Computed values

compound & lab value & functional & remark & result \\
\hline
sodium(100)/Cu2ZnGeTe4(001) interface & - & r2SCAN+rVV10 with HSE06 band edges & this method failed a lab check: a barrier's change between two metals on one substrate & electron barrier -0.0930 eV; hole barrier 0.482 eV \\
YIr2(111)/tantalum pentoxide (110) interface & - & r2SCAN+rVV10 with HSE06 band edges & this method failed a lab check: a barrier's change between two metals on one substrate & electron barrier 0.69 eV; hole barrier 4.00 eV \\
Cmcm YGe3(010) on Fm-3m CaS(100) & - & r2SCAN+rVV10 with HSE06 band edges & this method failed a lab check: a barrier's change between two metals on one substrate & electron barrier 0.369 eV; hole barrier 3.03 eV \\
gold(111) on gallium nitride (10−10) (wurtzite type) & Au on GaN: Schottky barrier for electrons = 0.88 eV (n-type) & r2SCAN+rVV10 with HSE06 band edges & - & electron barrier 1.51 eV \\